Simulation summary

formula	symmetry	functional	result
Ce(HCO₂)₃	R3m	HSE	calculated minimum vertical gap between the valence and conduction bands 4.40 eV
ScW₂N₅	P-3	r²SCAN	magnetic moment per atom 0.00 Bohr magnetons per atom